First-principles data

Formula & Symmetry & Method & Result \\
\hline
Sr$_{2}$Ru$_{4}$SiGe$_{3}$ & Amm2, orthorhombic & PET-OMat-S (machine-learned potential) & unit cell volume 389.2 Å³; number of formula units Z 2; volume per atom 19.46 Å³ \\
Li$_{9}$Sm$_{2}$Tl$_{5}$ & C2, monoclinic & r²SCAN & cell volume 658.6 Å³; number of formula units Z 2 \\
Hf$_{3}$Ta$_{2}$SbN$_{6}$ & P3m1, trigonal & MACE-MPA-0 (machine-learned potential) & unit cell volume (Z = 1) 149.0 Å³ \\
Ag$_{5}$IO$_{6}$ (silver orthoperiodate) & R-3c, rhombohedral & vdW-DF2 & unit cell volume (hexagonal axes) 1108 Å³; number of atoms in the cell 72; volume per atom 15.39 Å³ \\
SnSeTe & P3m1, trigonal & PBE+D3(BJ) & unit-cell volume (Z = 3) 245.0 Å³; volume per atom 27.23 Å³ \\
Ni$_{3}$O$_{4}$ & Cmmm, orthorhombic & PET-OMAD-S (machine-learned potential) & unit cell volume (14 atoms) 129.9 Å³ \\
Li$_{3}$MoF$_{6}$ & P2$_{1}$/c, monoclinic & r2SCAN+U & volume of the conventional unit cell 209.2 Å³; number of formula units Z 2 \\
Fe$_{7}$N$_{2}$ & C222$_{1}$, orthorhombic & r²SCAN & volume of the unit cell 384.5 Å³; number of formula units Z 4 \\
PtNiSi$_{4}$ & R-3m, rhombohedral & GGA-PBEsol & volume of the unit cell (hexagonal axes) 262.4 Å³; number of formula units Z 3; volume per atom 14.58 Å³ \\
Ca$_{3}$In & Fm-3m, cubic & r²SCAN & cell volume 519.5 Å³; number of formula units Z 4; volume per atom 32.47 Å³ \\
Hf$_{3}$CoAl$_{2}$C & Fd-3m, cubic & r²SCAN & unit cell volume 1701 Å³; number of atoms in the cell 112 \\
KAlSbH & R3m & MACE-MPA-0+D3(BJ) (machine-learned potential) & cell volume (hexagonal axes, Z = 3) 301.0 Å³ \\
Sc$_{2}$Hf$_{2}$HO & P-4m2, tetragonal & GGA-PBE & unit cell volume 105.5 Å³; number of atoms in the cell 6; volume per atom 17.59 Å³ \\
CsLi2Cl3 & Pbcn & r2SCAN+rVV10 & cell volume 605.3 Å³; number of atoms in the cell 24 \\
TiNi3Ge2 & P63/mmc & PET-OMat-S (machine-learned potential) & volume of the unit cell (Z = 2) 154.6 Å³ \\
BaIn$_{8}$ & P4/mmm, tetragonal & r²SCAN & unit-cell volume 260.3 Å³; number of formula units Z 1 \\